Calculated properties

formula, symmetry, method, remark, result
Y3AuS6, #2, r2SCAN meta-GGA, -, heat capacity at 50 K and constant volume 61 J/(mol K); heat capacity at 100 K and constant volume 137 J/(mol K); heat capacity at 200 K and constant volume 207 J/(mol K); heat capacity at 298 K and constant volume 228 J/(mol K); heat capacity at 600 K and constant volume 244 J/(mol K); heat capacity at 1000 K and constant volume 247 J/(mol K)
BaPdAl, #57, r2SCAN meta-GGA, -, energy above hull (E_hull) 34 meV per atom; E_coh per atom 3.85 eV per atom; total density of states (TDOS) at E_F 0.44 per eV per atom; γ_band 3.12 mJ/(mol K²); D_calc 5.97 g/cm³
a-In-Ge-Sn-O (cation ratio In:Ge:Sn = 64:30:6), -, r²SCAN+rVV10, a learned potential made the glass, vibrational entropy at 300 K 2.53 k_B per atom; energy of zero-point motion 67.0 meV per atom
Sr3Pd4Ge4, #217, r2SCAN meta-GGA, -, energy above hull (E_hull) 80 meV per atom; E_coh per atom 4.09 eV per atom; total density of states (TDOS) at E_F 0.57 per eV per atom; γ_band 14.7 mJ/(mol K²); D_calc 6.72 g/cm³